Crystal & Space group & Theory & Mean distance from Ge to its 4 nearest neighbours [Å] & Mean distance from Sn to its 4 nearest neighbours [Å] \\
\hline
monoclinic ordered Sn$_{0.75}$Ge$_{0.25}$S$_2$ & C2, monoclinic & r2SCAN & 2.224 & 2.413 \\